DFT results

Compound & Space group & Method & Remark & Total spin moment [μB/formula unit] \\
\hline
lutetium vanadium oxide (Lu2V3O8) & C2/m & GGA-PBEsol & another spin order may be lower & 5.00 \\
B2 PdMn & Pm-3m & LDA (VWN) & not the ground state & 4.33 \\
LiTlF4 & P3 & r²SCAN & - & 0.00 \\
ZnCl2 & I-42d & r2SCAN+D4 & - & 0.00 \\
thallium barium titanium selenide (Tl2BaTiSe4) & I-42m & r²SCAN & - & 0.00 \\
Al2O2ClF & P2_1/m & r²SCAN & - & 0.00 \\
Y2Pt3Si & Cm & r²SCAN & - & 0.00 \\
intermetallic MnIr3 & Pm-3m & DFT-LDA & other calculations of this phase find no net moment & 1.92 \\
cesium platinum carbide (Cs2PtC2) & P-3m1 & r²SCAN & - & 0.00 \\
Ga2CuIr2CoTi2 & P-4m2 & HSE & other calculations of this phase find no net moment & 1.35 \\
barium cerium molybdenum oxide (Ba2CeMoO6) & P4/mnc & r2SCAN+U & - & 0.00 \\
intermetallic Mn2PtCu8 & C2/m & GGA-PBEsol & not the ground state & 7.58 \\
Ho2NiB10 & Pbam & r²SCAN & 4f moments left out & 0.00 \\
intermetallic GdCd2 & P6/mmm & LDA+U+SOC & - & 7.51 \\
intermetallic TaVMn4 & F-43m & r²SCAN & - & 0.00 \\
intermetallic MoRu & Pm-3m & GGA-PBEsol & - & 0.23 \\